DFT results

r2SCAN run on LaPaO4 [Pbcm] finished: unit-cell volume = 365.5 Å³, number of atoms in the cell = 24
r2SCAN run on As2MnO2Ra2Zn2 [I4/mmm] finished: unit-cell volume (Z = 2) = 369.2 Å³, volume per atom = 20.51 Å³
GFN1-xTB (tight binding) run on Mo3WS6 [Pm] (remark: doubtful: it relaxed to a cell whose proportions differ from the given one's by over 8%) finished: unit-cell volume (10 atoms) = 181.1 Å³
PBE run on NaCa2IO6 [P21/c] finished: unit-cell volume = 265.0 Å³, number of atoms in the cell = 20